Computed values

When the tetragonal sodium gadolinium double tungstate(112) surface in I-4 is calculated with HSE06, as a correction to r2SCAN+U+rVV10, the surface ionisation energy by HSE06 is 8.75 eV and the surface electron affinity by HSE06 at the most stable face is 3.34 eV.